Simulation summary

[r²SCAN] orthorhombic WRuPd [Cmcm]: principal EFG component V_zz at the Pd site = -5.45 ×10²¹ V/m², Pd quadrupolar asymmetry parameter η_Q = 0.88, abs(C_Q) for Pd = 86.9 MHz, highest NQR transition frequency for Pd = 23.4 MHz
[r2SCAN+rVV10] C14H13BrHgI2N4 [P-1]: principal EFG component V_zz at the Br site = 75.0 ×10²¹ V/m², Br quadrupolar asymmetry parameter η_Q = 0.08, abs(C_Q) for Br = 560 MHz, highest NQR transition frequency for Br = 280 MHz
[r²SCAN] tetragonal Y5RhAg4 [P4/mmm]: principal EFG component V_zz at the Rh site = -0.81 ×10²¹ V/m², Rh quadrupolar asymmetry parameter η_Q = 0.00
[r²SCAN] monoclinic Sc2Pt2Al3Ge [Cm]: principal EFG component V_zz at the Ge site = -2.73 ×10²¹ V/m², Ge quadrupolar asymmetry parameter η_Q = 0.89, abs(C_Q) for Ge = 13.0 MHz, highest NQR transition frequency for Ge = 2.01 MHz
[r2SCAN+U+rVV10] monoclinic RbCdMnBr5 [C2/c]: principal EFG component V_zz at the Rb site = 3.56 ×10²¹ V/m², Rb quadrupolar asymmetry parameter η_Q = 0.34, abs(C_Q) for Rb = 11.5 MHz, highest NQR transition frequency for Rb = 5.85 MHz, principal EFG component V_zz at the Cd site = -7.97 ×10²¹ V/m², Cd quadrupolar asymmetry parameter η_Q = 0.45
[r2SCAN+U] rhombohedral TlIn2NpBr6 [R3]: principal EFG component V_zz at the Tl site = 4.67 ×10²¹ V/m², Tl quadrupolar asymmetry parameter η_Q = 0.00
[r2SCAN+rVV10] orthorhombic C6H7NO3S [Pca21]: principal EFG component V_zz at the N site = 3.09 ×10²¹ V/m², N quadrupolar asymmetry parameter η_Q = 0.03, abs(C_Q) for N = 1.53 MHz, highest NQR transition frequency for N = 1.16 MHz, principal EFG component V_zz at the S site = 1.68 ×10²¹ V/m², S quadrupolar asymmetry parameter η_Q = 0.60
[r²SCAN] monoclinic AgRhF4 [C2/c]: principal EFG component V_zz at the Ag site = -7.22 ×10²¹ V/m², Ag quadrupolar asymmetry parameter η_Q = 0.99, principal EFG component V_zz at the Rh site = 5.04 ×10²¹ V/m², Rh quadrupolar asymmetry parameter η_Q = 0.55
[r2SCAN+rVV10] monoclinic SrCaLa2S4 [P2/m]: principal EFG component V_zz at the Sr site = -0.47 ×10²¹ V/m², Sr quadrupolar asymmetry parameter η_Q = 0.58, abs(C_Q) for Sr = 3.45 MHz, highest NQR transition frequency for Sr = 0.559 MHz, principal EFG component V_zz at the Ca site = 0.17 ×10²¹ V/m², Ca quadrupolar asymmetry parameter η_Q = 0.30
[r2SCAN+rVV10] orthorhombic Tl2SrCuCl5 [Cmc21]: principal EFG component V_zz at the Sr site = 2.85 ×10²¹ V/m², Sr quadrupolar asymmetry parameter η_Q = 0.39, abs(C_Q) for Sr = 21.0 MHz, highest NQR transition frequency for Sr = 3.46 MHz, principal EFG component V_zz at the Cu site = 2.37 ×10²¹ V/m², Cu quadrupolar asymmetry parameter η_Q = 0.56
[r²SCAN] monoclinic RbCuRuF6 [C2/c]: principal EFG component V_zz at the Rb site = -3.73 ×10²¹ V/m², Rb quadrupolar asymmetry parameter η_Q = 0.26, abs(C_Q) for Rb = 12.0 MHz, highest NQR transition frequency for Rb = 6.09 MHz, principal EFG component V_zz at the Cu site = -19.2 ×10²¹ V/m², Cu quadrupolar asymmetry parameter η_Q = 0.33
[r²SCAN] cubic CsBC3ClF9 [P213]: principal EFG component V_zz at the Cs site = 0.134 ×10²¹ V/m², Cs quadrupolar asymmetry parameter η_Q = 0.00, abs(C_Q) for Cs = 0.011 MHz, highest NQR transition frequency for Cs = 0.002 MHz, principal EFG component V_zz at the B site = 1.75 ×10²¹ V/m², B quadrupolar asymmetry parameter η_Q = 0.00